Computed values

compound; symmetry; theory; result
triclinic Rb2Cu3(SeO3)4; P-1, triclinic; r²SCAN+U; heat of formation -1.13 eV atom⁻¹
trigonal ordered In0.5Al2.5As2Bi; P3m1, trigonal; PET-OMAD-S (machine-learned potential); "Hill shear modulus 22.36 GPa; Young's modulus (Voigt–Reuss–Hill average) 58.94 GPa; C11 80.98 GPa; C12 40.62 GPa; C13 34.42 GPa; C33 107.1 GPa"
orthorhombic Y3Au4Zn2; Amm2, orthorhombic; r²SCAN; "closest Au–Zn contact distance 2.66 Å; closest Au–Au contact distance 2.93 Å; closest Y–Au contact distance 2.95 Å"
Fe3AuAl4; P4/mmm; r²SCAN; "real part of the dielectric function at 633 nm 0.58; ε″(633 nm) 19"